Computed values

Task: estimate the r2SCAN+rVV10 result for Cu2SnTe3 (Imm2).
Answer: mean vibrational wavenumber of the Cu sublattice 128 cm⁻¹, mean vibrational wavenumber of the Sn sublattice 124 cm⁻¹ and mean vibrational wavenumber of the Te sublattice 113 cm⁻¹

Q: What does GGA-PBEsol give for Al3 As4 Ga3 N2 (P3m1, trigonal) (remark: without LO-TO splitting)?
A: The ω_max(Γ) is 676 cm⁻¹.

Q: What does r²SCAN give for Co1 Ga2 Se4 (I-4, tetragonal) (temperature: 600 K)?
A: The 50% thermal conductivity accumulation frequency at 100 nm grain size is 49 cm⁻¹ and the 90% thermal conductivity accumulation frequency at 100 nm grain size is 93 cm⁻¹.

Q: What does r²SCAN give for Pt4 Rh1 W1 (Pmmm, orthorhombic)?
A: The μ_0M_s is 0.18 T and the spin polarization at EF is -3 %.

Task: estimate the HSE result for La1 O6 Ru1 Ti1 (P312, trigonal).
Answer: calculated direct band gap 2.86 eV

Q: What does HSE give for PdNiGe (P4/nmm)?
A: The atomic volume is 13.4 Å³/atom.

Task: estimate the r2SCAN+rVV10 result for Sb60S40 glass (at.%) (remark: a learned potential made the glass).
Answer: mass density (ρ) 4.916 g/cm3, modulus of elasticity 25.095 GPa, CN_avg 2.713, mean bond distance 2.661 Å and formation energy relative to the pure elements -0.070 eV per atom

Q: What does r2SCAN+U give for CaZnMn3Si5O15 (P-1)?
A: The elastic stiffness C45 is -5.5 GPa, the elastic stiffness C46 is -7.1 GPa and the elastic stiffness C56 is 3.5 GPa.